Simulation summary

## LiRbS₃Zr in P2₁/m, monoclinic
DFT (r2SCAN) results
nearest neighbours (Li–S): 2.36 Å
nearest neighbours (Zr–S): 2.47 Å
nearest neighbours (Rb–S): 3.35 Å

## Fe₂Se₄Tl₃ in C2/m, monoclinic
r2SCAN+rVV10 results
nearest neighbours (Fe–Se): 2.35 Å
nearest neighbours (Tl–Se): 3.04 Å

## Zr2CuAl3 in P63/mmc
DFT (r2SCAN) results
nearest neighbours (Cu–Al): 2.59 Å
nearest neighbours (Zr–Zr): 3.00 Å

## Ca₂CuP₂ in C2/m, monoclinic
DFT (r2SCAN) results
nearest neighbours (P–P): 2.25 Å
nearest neighbours (Cu–P): 2.27 Å
nearest neighbours (Ca–P): 2.91 Å

## F₃Mg₃N in Pm3̄m, cubic
DFT (r2SCAN) results
nearest neighbours (Mg–F): 2.10 Å
nearest neighbours (Mg–N): 2.10 Å

## C₉H₁₂N₂O₄ in Cc, monoclinic
r2SCAN+rVV10 results
nearest neighbours (H–N): 1.03 Å
nearest neighbours (H–O): 1.04 Å
nearest neighbours (C–H): 1.07 Å
nearest neighbours (C–O): 1.22 Å
nearest neighbours (C–C): 1.36 Å

## KNaAmNbO5 in P4/nmm
DFT (r2SCAN) results
nearest neighbours (Nb–O): 1.84 Å
nearest neighbours (Na–O): 2.27 Å
nearest neighbours (Am–O): 2.46 Å
nearest neighbours (K–O): 2.87 Å

## CCu₃Ti₃ in Fd3̄m, cubic
DFT (r2SCAN) results
nearest neighbours (Ti–C): 2.12 Å
nearest neighbours (Cu–Cu): 2.43 Å